DFT results

Cs₄MnPd₃F₁₂ (R3̄m) was studied in PBE+U, where its volume of the unit cell (hexagonal axes, 60 atoms) equals 1114 Å³. HfZrSi₂O₈ (P2) was studied in MACE-MPA-0 (machine-learned potential), where its unit cell volume equals 137.5 Å³ and its number of formula units Z equals 1. GaAl2P3 (P3m1) was studied in DFT (PBEsol), where its cell volume V equals 122.1 Å³, its number of formula units Z equals 1 and its volume per atom equals 20.35 Å³. Within HSE06 hybrid DFT, YScZn₆ (P4/mmm) is found to have a unit cell volume of 137.9 Å³ and a number of atoms in the cell of 8.